HSE06 predicts that an O vacancy defect in α-tin monoxide has a transition level above valence band (+2/0) of 0.28 eV and a transition level below conduction band (+2/0) of 0.34 eV. r2SCAN predicts that Cl1 Cu3 I2 (Imm2, orthorhombic) has a transverse speed of sound in a polycrystal of 1.653 km/s and an elastic Debye temperature of 190.8 K. HSE06 + spin-orbit coupling gives n-type carriers in KGaH4 (potassium gallium hydride) (Pnma, orthorhombic) a highest power factor over relaxation time (300 K) of 22 ×10¹⁰ W/(m K² s), a highest power factor over relaxation time (600 K) of 42 ×10¹⁰ W/(m K² s) and a highest power factor over relaxation time (900 K) of 54 ×10¹⁰ W/(m K² s). BEEF-vdW predicts that a neutral Zn vacancy defect (site 1 of 2) in Cu1 Hf5 Zn4 (P4/mmm, tetragonal) (relative to the pure elements, supercell of 40 atoms) (remark: doubtful: it includes the strain energy of another functional's geometry) has a formation energy of 1.66 eV. r2SCAN+rVV10 gives C10H14MnN8O2 (P-1) (remark: without LO-TO splitting) a highest zone-center phonon frequency of 3158 cm⁻¹. r2SCAN predicts that the 119Sn Mössbauer effect in ordered BaZn2Sn0.5Ge1.5 (P-4m2, tetragonal) has an isomer shift against CaSnO3 or SnO2 (Sn) of 2.17 mm/s, a quadrupole splitting (Sn) of 1.72 mm/s, a field gradient Vzz (Sn) of -20.8 ×10²¹ V/m² and a field gradient's asymmetry (Sn) of 0.00. r2SCAN gives Ge2 O6 Ti1 (Pnnm, orthorhombic) a density of 5.51 g/cm³, an energy above competing phases of 10 meV/atom and a cohesive energy of 5.59 eV/atom. HSE06 predicts that Al1 Am1 O5 Ta1 (C2/c, monoclinic) has a calculated least direct gap of 1.32 eV. r2SCAN+rVV10 gives an orthorhombic BaTiO3(010)/Bi2Te3(0001) junction a work of separation of 0.33 J/m², a shortest distance across of 3.20 Å and an interface dipole of -0.11 eV. r2SCAN predicts that ordered Sr0.5Ca0.5NiAs (P-3m1, trigonal) has an interband ε2 (3 eV) of 5.2 and an interband ε2 (5 eV) of 5.4. r2SCAN gives Ca(HSeO3)2·H2O (P-1, triclinic) (temperature: 300 K) a lattice thermal conductivity within one 100 nm grain (a) of 1.3 W/(m K) and a lattice thermal conductivity within one 100 nm grain (b) of 1.8 W/(m K). DD-RSH-CAM predicts that Li at the Hf position in ferroelectric orthorhombic hafnium oxide (remark: further charges may be stable) has a transition level above valence band (-1/-3) of 2.43 eV and a transition level below conduction band (-1/-3) of 4.75 eV. r2SCAN predicts that CdSnP14 (Pnma) has an electrons per atom (filled shells, P 3p) of 3.4 and a band centre from the valence band top (filled shells, P 3p) of -3.86 eV. r2SCAN + spin-orbit coupling predicts that n-type carriers in C8H6CdClN3O3S (P2_1, monoclinic) (remark: The electrons are so heavy that they may hop rather than move in bands, which the calculation assumes) has a highest power factor over relaxation time (300 K) of 4.2 ×10¹⁰ W/(m K² s), a highest power factor over relaxation time (600 K) of 4.3 ×10¹⁰ W/(m K² s) and a highest power factor over relaxation time (900 K) of 3.6 ×10¹⁰ W/(m K² s). r2SCAN predicts that In1 Ir4 La2 Sb3 (P-4m2, tetragonal) has an electrons per atom (filled shells, Sb 5p) of 3.3 and a band centre from the Fermi level (filled shells, Sb 5p) of -4.46 eV. r2SCAN+rVV10 predicts that Cs1 H1 P1 S3 (Cm, monoclinic) has a mean electron effective mass of 0.59 electron masses. r2SCAN gives Au3 Sb1 (Pmmn, orthorhombic) a mean Bader basin volume (Au) of 20.5 Å³ and a mean Bader basin volume (Sb) of 20.7 Å³. r2SCAN with HSE06 band edges predicts that an In vacancy defect in Al1 In1 O3 (P6_3/mmc, hexagonal) has a transition level above valence band (-2/-3) of 2.31 eV and a transition level below conduction band (-2/-3) of 1.75 eV. r2SCAN gives Fe2 Nb2 Y1 (I4/mmm, tetragonal) a wavelength (dip in reflectance) of 660 nm and a reflectance (dip in reflectance) of 53 %. r2SCAN+rVV10 gives B1 Cl4 Fr1 (Pmn2_1, orthorhombic) an energy above hull of 0.0 meV/atom, a density of 3.36 g/cm³ and a formation energy with spin-orbit coupling of -1.597 eV/atom. r2SCAN predicts that L21 Cu2MnAl has a density of 6.74 g/cm³, an energy above competing phases of -5 meV/atom, a cohesive energy of 3.88 eV/atom and a states at Fermi level of 0.30 per eV per atom. As measured, it has a density of 6.55 g/cm³ (bcc, 298 K). r2SCAN gives Au1 Ga6 La1 (P4/mmm, tetragonal) (under biaxial strain of +1% in the (100) plane) a lowest optical phonon at the zone centre (negative if imaginary) of 50.22 cm⁻¹. r2SCAN predicts that CsCl-type LuRh (remark: metallic, and in good metals electrons carry most of the heat) has a bulk over shear modulus of 2.41, a longitudinal sound speed of 4.10 km/s, a transverse sound speed of 2.12 km/s, a mean sound speed of 2.37 km/s, a Debye temperature of 267 K and a minimum lattice thermal conductivity of 0.66 W/(m K). PBEsol gives Mg2CrTaN4 (P2/m) a bulk modulus of 213 GPa. r2SCAN gives Ni2 Pd13 (P-1, triclinic) an elastic constant (C45) of 20.8 GPa, an elastic constant (C46) of 0.7 GPa and an elastic constant (C56) of -0.8 GPa. r2SCAN gives wurtzite boron nitride a rms displacement at 298 K (B, c) of 0.048 Å, a rms displacement at 298 K (B, perpendicular to c) of 0.048 Å, a rms displacement at 298 K (N, c) of 0.043 Å and a rms displacement at 298 K (N, perpendicular to c) of 0.044 Å. r2SCAN gives the (111) surface of Fe14GaAl (Cmmm) a surface energy of 2.30 J/m². r2SCAN+rVV10 with HSE06 band edges gives N on Se's site in Zn2TeSe (R3m) a transition level above valence band (0/-1) of 0.06 eV and a transition level below conduction band (0/-1) of 1.48 eV. r2SCAN+rVV10 gives C18H15IO (P21) a formation energy of 0.02 eV per atom. r2SCAN+rVV10 predicts that C11H7NO2 (P-1, triclinic) has a mean electron effective mass of 9.40 electron masses. MACE-MPA-0+D3(BJ) (machine-learned potential) predicts that In2S2Se (R-3m) has a formation energy of -0.63 eV per atom. r2SCAN gives La2Rh2Si (C2/c) a colour CIELAB (L*) of 77, a colour CIELAB (a*) of 2, a colour CIELAB (b*) of 0.00 and a colour CIELAB (C*) of 2.